Calculated properties

ZrRuRhZn in Pmmm by HISS → volume of the conventional unit cell (4 atoms) 60.04 Å³
CuHf3V8O24 in P-1 by HSE06 → volume of the conventional unit cell 484.6 Å³, number of formula units Z 1